Computed values

Compound; Symmetry; Case; Method; Remark; Result
Co2InGe; Fm-3m; -; DFT-r2SCAN; -; "shear modulus μ 16 GPa; E 47 GPa"
Hf2AgIn; P4/mmm; -; WC; -; "density of states within about 0.2 eV of the Fermi energy 0.731 states/eV per atom; mean Fermi velocity ⟨v_F⟩ 3.998 10⁵ m/s"
WPd3; I4/mmm; -1% uniaxial strain parallel to [110]; DFT-HSE06; -; softest optical mode frequency at q = 0 (negative if unstable) 118.0 cm-1
Rb2CeThSe4; P2/m; -; r2SCAN+rVV10; -; "minimum Th–Se interatomic distance 2.94 Å; minimum Ce–Se interatomic distance 3.01 Å; minimum Rb–Se interatomic distance 3.38 Å"
Cu2AgAu2Al2; C2/m; -; DFT-r2SCAN; -; volume 14.9 Å3/atom
Ba3Ru2NiO9; P-3m1; iridium on the ruthenium site (Ir_{Ru}), sublattice concentration 1/4; PBEsol+SOC; not the ground state; "density of states within about 0.4 eV of the Fermi energy 0.495 states/eV per atom; net spin magnetic moment per cell 10.32 μ_B; largest atomic spin magnetic moment 1.638 μ_B; largest absolute orbital contribution to an atom's magnetic moment 0.143 μ_B"
HfTi3O8; P-1; absolute temperature 300 K; DFT-r2SCAN; -; "size of cubic forces relative to harmonic forces in per cent for classical thermal motion 12; 100 × τ_4ph⁻¹/τ_total⁻¹ for heat-carrying modes 10; 100 × κ_C/(κ_P + κ_C) 23"
CaLaAgFeO6; Pc; -; r2SCAN+U; -; "distance to the convex hull 81 meV/atom; crystal density 5.69 g cm⁻³"